DFT results

Fe13InGa2 (Amm2) by PBEsol (remark: another spin order may be lower) => net moment 29.09 μB/formula unit
Be1 Br1 Cl1 (Pmm2) by r2SCAN+rVV10 => net moment per formula unit 0.00 μB